Calculated properties

Na<sub>3</sub>AgO<sub>2</sub> in Ibam by the Bethe-Salpeter equation for an X-ray absorption spectrum (on r²SCAN's bands) -> BSE absorption cross-section at the first O K-edge peak 1.67 Mb